First-principles data

* trigonal PdNi8CuSn2 [P3m1]: PBEsol cell volume V 147.4 Å³, number of formula units Z 1
* LiGa2 [Fm-3m]: PET-MAD-S 1.6 (machine-learned potential) volume of the unit cell (12 atoms) 202.5 Å³, volume per atom 16.87 Å³
* tetragonal Y2Ag2Zn [P4/mbm]: r2SCAN unit-cell volume (Z = 2) 228.8 Å³, volume per atom 22.88 Å³
* rhombohedral AgInTe2 [R-3m]: PBEsol unit cell volume (hexagonal axes) 312.7 Å³, number of formula units Z 3
* Co2PdSiO4 [Fmm2]: HSE06 volume of the unit cell 381.0 Å³, number of formula units Z 4, volume per atom 11.91 Å³
* orthorhombic CdZn3Sn2O8 [Imm2]: MACE-MPA-0 (machine-learned potential) conventional cell volume 356.7 Å³, number of formula units Z 2, volume per atom 12.74 Å³
* orthorhombic VNO2Cl6 [Cmmm]: r2SCAN+D3(BJ) unit cell volume (Z = 2) 423.8 Å³
* rhombohedral Li2HfMoO6 [R3]: PBEsol volume of the unit cell (hexagonal axes) 331.8 Å³, number of formula units Z 3, volume per atom 11.06 Å³
* Cu2GaAlS4 [I-4]: PBE unit cell volume 302.8 Å³, number of formula units Z 2, volume per atom 18.93 Å³
* MgCdGe2P4 [I-4]: r2SCAN unit cell volume (16 atoms) 355.8 Å³, volume per atom 22.24 Å³
* orthorhombic SrZnOF2 [Cmcm]: r2SCAN+rVV10 volume of the unit cell (Z = 4) 258.4 Å³
* Ti6SnPb [F4132]: r2SCAN unit cell volume (Z = 8) 1161 Å³, volume per atom 18.14 Å³
* orthorhombic TiCo3CuAl [Amm2]: PBEsol volume of the unit cell (12 atoms) 139.9 Å³
* BaAlBi2 [P4/nmm]: r2SCAN+rVV10 unit cell volume 277.6 Å³, number of formula units Z 2
* trigonal In3GaAs4 [P3m1]: PBEsol unit-cell volume 215.0 Å³, number of formula units Z 1
* rhombohedral Sb2Se3: PET-OMAD-S+D3(BJ) (machine-learned potential) volume of the unit cell (hexagonal axes, 15 atoms) 372.3 Å³